{"formula": "popovite (Cu5O2(AsO4)2)", "xc": "harmonic phonons (r²SCAN+U, with PBEsol+U's Born charges)", "upper limit over lower limit of the lowest-frequency gap in the r2SCAN+U phonon spectrum (set to 1 without a gap)": 1.03, "E_ZPE (r²SCAN+U) [meV/atom]": 69.1, "vibrational contribution to the entropy at T = 298 K from r2SCAN with a Hubbard U correction [J/(mol K)]": 350, "vibrational heat capacity Cv at 298 K from r2SCAN+U harmonic phonons [J/(mol K)]": 318}
{"formula": "Pt2Al3(s)", "xc": "r2SCAN meta-GGA", "volumetric change from elements to compound [%]": 1.74, "formation energy (E_form) [kJ/mol]": -525, "energy above the convex hull of competing phases [kJ/mol]": -28.5}
{"formula": "BaMg6In6", "sg": "Immm", "xc": "r2SCAN meta-GGA", "energy above the hull (EAH) [meV/atom]": 30, "cohesive energy per atom [eV/atom]": 2.30, "Fermi-level density of states [per eV per atom]": 0.31, "bare linear specific-heat coefficient γb [mJ/(mol K²)]": 9.5, "crystal density [g/cm3]": 4.95}
{"formula": "Tl3Cr2PaS6", "sg": "#12", "xc": "r2SCAN meta-GGA", "energy above the hull (EAH) [meV/atom]": 26, "cohesive energy per atom [eV/atom]": 4.15, "Fermi-level density of states [per eV per atom]": 0.36, "bare linear specific-heat coefficient γb [mJ/(mol K²)]": 10.2, "crystal density [g/cm3]": 6.72, "spin-orbit-corrected formation energy per atom [eV/atom]": -1.027}
{"formula": "MnB4", "sg": "Pnnm", "case": "(010) surface, 16.0 Å film", "xc": "PBEsol+DMFT", "electronic heat capacity coefficient [mJ/(mol K²)]": 7.805}
{"formula": "InZr4S8", "sg": "F-43m", "xc": "r2SCAN meta-GGA", "energy above the hull (EAH) [meV/atom]": 45, "cohesive energy per atom [eV/atom]": 5.37, "Fermi-level density of states [per eV per atom]": 0.29, "bare linear specific-heat coefficient γb [mJ/(mol K²)]": 8.8, "crystal density [g/cm3]": 4.06}
{"formula": "Mg6BiSb", "sg": "#38", "xc": "r²SCAN+rVV10", "energy above the hull (EAH) [meV/atom]": 159, "cohesive energy per atom [eV/atom]": 2.12, "Fermi-level density of states [per eV per atom]": 0.49, "bare linear specific-heat coefficient γb [mJ/(mol K²)]": 9.20, "crystal density [g/cm3]": 4.02, "spin-orbit-corrected formation energy per atom [eV/atom]": -0.083}
{"formula": "stenonite (Sr2Al(CO3)F5)", "xc": "r2SCAN meta-GGA", "S_vib(50 K) [J/(mol K)]": 19, "S_vib(100 K) [J/(mol K)]": 68, "S_vib(200 K) [J/(mol K)]": 169, "S_vib(298 K) [J/(mol K)]": 251, "S_vib(600 K) [J/(mol K)]": 424, "S_vib(1000 K) [J/(mol K)]": 565}
{"formula": "ZrNbAlC", "sg": "#186", "xc": "r2SCAN meta-GGA", "energy above the hull (EAH) [meV/atom]": 47, "cohesive energy per atom [eV/atom]": 6.50, "Fermi-level density of states [per eV per atom]": 0.31, "bare linear specific-heat coefficient γb [mJ/(mol K²)]": 2.96, "crystal density [g/cm3]": 5.86}
{"formula": "PdPt2Zn4", "sg": "#139", "xc": "r2SCAN meta-GGA", "energy above the hull (EAH) [meV/atom]": 40, "cohesive energy per atom [eV/atom]": 3.59, "Fermi-level density of states [per eV per atom]": 0.23, "bare linear specific-heat coefficient γb [mJ/(mol K²)]": 3.85, "crystal density [g/cm3]": 11.65, "spin-orbit-corrected formation energy per atom [eV/atom]": -0.517}
{"formula": "triclinic BiNiO3", "xc": "r²SCAN+U", "molar heat capacity at constant volume at 50 K [J/(mol K)]": 18.0, "molar heat capacity at constant volume at 100 K [J/(mol K)]": 44.0, "molar heat capacity at constant volume at 200 K [J/(mol K)]": 83.0, "molar heat capacity at constant volume at 298 K [J/(mol K)]": 101.5, "molar heat capacity at constant volume at 600 K [J/(mol K)]": 118.0, "molar heat capacity at constant volume at 1000 K [J/(mol K)]": 122.0}
{"formula": "MoMn5Co6", "sg": "Immm", "xc": "r2SCAN meta-GGA", "energy above the hull (EAH) [meV/atom]": 35, "cohesive energy per atom [eV/atom]": 4.31, "Fermi-level density of states [per eV per atom]": 0.51, "bare linear specific-heat coefficient γb [mJ/(mol K²)]": 14.3, "crystal density [g/cm3]": 8.35}
{"formula": "MnRhPd6", "sg": "#12", "xc": "r2SCAN meta-GGA", "energy above the hull (EAH) [meV/atom]": 58, "cohesive energy per atom [eV/atom]": 4.30, "Fermi-level density of states [per eV per atom]": 0.97, "bare linear specific-heat coefficient γb [mJ/(mol K²)]": 18.24, "crystal density [g/cm3]": 11.16}
{"formula": "Y3NiGe3", "sg": "#12", "xc": "r2SCAN meta-GGA", "energy above the hull (EAH) [meV/atom]": 6, "cohesive energy per atom [eV/atom]": 5.01, "Fermi-level density of states [per eV per atom]": 0.50, "bare linear specific-heat coefficient γb [mJ/(mol K²)]": 8.26, "crystal density [g/cm3]": 6.25}
{"formula": "AgCu2VSe4", "sg": "#111", "xc": "r2SCAN meta-GGA", "molar heat capacity at constant volume at 50 K [J/(mol K)]": 65.6, "molar heat capacity at constant volume at 100 K [J/(mol K)]": 128.0, "molar heat capacity at constant volume at 200 K [J/(mol K)]": 173.6, "molar heat capacity at constant volume at 298 K [J/(mol K)]": 187.2, "molar heat capacity at constant volume at 600 K [J/(mol K)]": 196.0, "molar heat capacity at constant volume at 1000 K [J/(mol K)]": 198.4}
{"formula": "TiCoSi4", "sg": "#166", "xc": "PBEsol+DMFT", "electronic heat capacity coefficient [mJ/(mol K²)]": 4.764}